Calculated properties

r2SCAN meta-GGA gives hexagonal Be₅Sc (space group P6/mmm, hexagonal) a plasma frequency ωp of 5.36 eV, an rms Fermi velocity ⟨v_F²⟩^(1/2) of 6.92 ×10⁵ m/s, a ρλ of 12.1 ×10⁻¹⁶ Ω m², a minimum unscreened plasma frequency of 5.26 eV, a largest intraband plasma frequency of 5.54 eV and a product of resistivity and electron mean free path along the most favourable axis of 11.6 ×10⁻¹⁶ Ω m².
r2SCAN meta-GGA predicts that La2Pd4GeP3 (space group P-4m2) has a shear modulus μ of 43.6 GPa, an E of 117 GPa, a ν of 0.35, a mass per unit volume of 7.88 g/cm^3, a B of 127 GPa and a universal anisotropy of 0.14.
DFT (PBEsol) predicts that cubic MgTiF₆ (magnesium hexafluorotitanate) (space group Fm3̄m, cubic) (on the lattice of MgZrF6) has a lowest ω_opt(Γ) (< 0 if imaginary) of 94.86 cm-1, a ⟨ε∞⟩ of 2.177, a static refractive index n(0) averaged over directions of 1.475 and an optical anisotropy Δn (ne − no) of 0.000.
r2SCAN+rVV10 predicts that a (101)-oriented orthorhombic Br₄KTl surface (space group Pnna, orthorhombic) (Br termination above Tl, Br, Br, Br and K) has an occupied surface-state energy relative to the VBM of 0.34 eV and an isotropic part of the surface stress tensor (positive for tension) of 0.1 N/m.
HSE06+D3(BJ) gives monoclinic BrHfI₅Ti (space group Cm, monoclinic) (1 + 1 superlattice) (remark: doubtful) a highest spin moment of any atom of 1.398 μB.
DFT (PBEsol) gives RbKMgSnTe4 (space group P422) a formation energy from the elements of -0.72 eV atom⁻¹.
r2SCAN meta-GGA predicts that orthorhombic In₄Mg₃Pt₄ (space group Immm, orthorhombic) has a Vzz(In) of -13.6 ×10²¹ V/m², an EFG asymmetry parameter η at the In site of 0.40, a size of the In NMR quadrupolar coupling CQ of 254 MHz and a highest In NQR frequency of 41.8 MHz.
r2SCAN+rVV10 shifted to the HSE06 gap predicts that rhombohedral AtBr₂Rb (space group R3̄m, rhombohedral) has a long-wavelength refractive index of 1.76, an electronic dielectric constant of 3.09, a RI at 589 nm of 1.83, an optical anisotropy Δn in the long-wavelength limit of 0.585, a birefringence at 589 nm of 0.716 and an energy at which direct absorption first reaches 1 per micrometre of 3.23 eV.
rVV10 gives monoclinic ICl (iodine monochloride) (space group P2₁/c, monoclinic) a lowest ω_opt(Γ) (< 0 if imaginary) of 27.08 cm-1.
r2SCAN+U gives rhombohedral CoCs₂O₁₂U₃ (space group R3̄m, rhombohedral) a magnitude of the spin contribution to the cobalt magnetic moment in the presence of SOC of 1.05 μB.
r2SCAN meta-GGA predicts that TiP-type AsHf (+3% biaxial strain in the (0001) plane) has a R at 589 nm of 47.42 %, a RI at 589 nm of 2.641, a RI at 193 nm of 1.829 and a k (193 nm) of 2.283.
r2SCAN+rVV10 gives monoclinic CaCoLa (space group C2/m, monoclinic) a total magnetic moment per atom of 0.00 Bohr magnetons per atom.
HSE06 hybrid DFT gives Sr3GeS4 (space group Pmm2) a calculated min. direct gap of 1.86 eV and a calculated energy gap including spin-orbit interaction of 1.78 eV.
r2SCAN meta-GGA gives a statistically disordered mixed crystal of Ta₀.₇₅Nb₂.₂₅B₂ (space group P4/mbm, tetragonal) a mixing energy of -0.1 meV per atom, an Ω (regular solution model) of -0.001 eV per shared site, a mass per unit volume of 9.61 g/cm^3 and an excess volume relative to Vegard's law of 0.0 %.
r2SCAN meta-GGA predicts that a (131)-oriented orthorhombic PZr₃ surface (space group Cmcm, orthorhombic) has a surface energy γ of 1.86 J m-2.
r2SCAN+rVV10 predicts that La6AsSe2S3 (space group C2/m) has an imaginary part of the interband dielectric function at 0.5 eV of 63, an imaginary part of the interband dielectric function at 0.75 eV of 13, an imaginary part of the interband dielectric function at 1 eV of 5.6, an imaginary part of the interband dielectric function at 1.25 eV of 3.0, an imaginary part of the interband dielectric function at 1.5 eV of 1.9 and an imaginary part of the interband dielectric function at 2 eV of 1.7.
r2SCAN+rVV10 with HSE06 band edges gives rhombohedral CuAlO₂(011̄2) on orthorhombic BaTiO₃(100) a barrier height for holes going from CuAlO₂ to BaTiO₃ of 2.26 eV and a barrier height for electrons going from BaTiO₃ to CuAlO₂ of 2.24 eV.
DD-RSH-CAM gives the nitrogen vacancy in tetragonal Li₂CN₂ (lithium cyanamide) (space group I4/mmm, tetragonal) a charge-state transition level (+1/0) referenced to the VBM of 5.32 eV, a charge-state transition level (+1/0) under the CBM of 1.58 eV, a charge-state transition level (0/−1) referenced to the VBM of 6.25 eV and a charge-state transition level (0/−1) under the CBM of 0.65 eV.
r2SCAN meta-GGA gives monoclinic GaMg₈Pd₂ (space group Cm, monoclinic) a Pd 4d partial density of states at the Fermi level per eV per Pd atom of 0.077, a Ga 4s partial density of states at the Fermi level per eV per Ga atom of 0.041 and a Ga 4p partial density of states at the Fermi level per eV per Ga atom of 0.48.
HSE06 hybrid DFT gives substitutional beryllium on the gallium site complexed with substitutional beryllium on the gallium site in GaN (gallium nitride) (remark: the host may rearrange around Be_Ga–Be_Ga(+1)) a net spin moment at charge +1 of 1 μB.
DFT (PBEsol) gives tetragonal BrCs₂IO₈ (space group I4̄m2, tetragonal) (+0.5% biaxial strain in the (001) plane) a total energy per atom referenced to zero strain of 0.090 meV per atom and a ⟨σ∥⟩ (tension positive) of 0.136 GPa.
r2SCAN+rVV10 gives Cu(111) on a Ga₂AsP(100) [zincblende (110)] substrate, coincidence cell 3 (remark: this method failed a lab check: work of separation) a work of separation of 1.78 J m-2.
DFT-LDA predicts that tetragonal Ca₂LaMg₃ (space group P4/mmm, tetragonal) has a mean density of states in a window of roughly ±0.2 eV centred on EF of 1.037 states/eV per atom.
r2SCAN+U predicts that tetragonal AsCoO₄ (space group I4₁md, tetragonal) has a second-order elastic constant C11 of 528 GPa, a second-order elastic constant C12 of 4.7 GPa, a second-order elastic constant C13 of 143 GPa, a second-order elastic constant C33 of 621 GPa, a second-order elastic constant C44 of 173 GPa and a second-order elastic constant C66 of 26.0 GPa.